{"formula": "amorphous Ge11Te49Se40", "xc": "r2SCAN with HSE06's shift", "remark": "a learned potential made the glass", "index of refraction (n) for 1550 nm light": 3.678}
{"formula": "glassy Ge0.11As0.18Sb0.15Se0.56", "xc": "r2SCAN with HSE06's shift", "remark": "a learned potential made the glass", "index of refraction (n) for 1550 nm light": 2.924}